Simulation summary

Q: What does HSE06, as a correction to r²SCAN+rVV10 give for a (010)-oriented surface of wurtz-stannite Ag2CdGeS4?
A: The surface ionisation energy by HSE06 at the most stable face is 6.09 eV and the surface electron affinity by HSE06 is 4.22 eV.

Q: What does HSE06, as a correction to r²SCAN+rVV10 give for the (001) surface of Ba8Bi4Rh3IrO20 (space group P1) (remark: from the mean of two faces 0.6 eV apart)?
A: The surface ionisation energy by HSE06 at the most stable face is 2.75 eV and the surface electron affinity by HSE06 is 1.70 eV.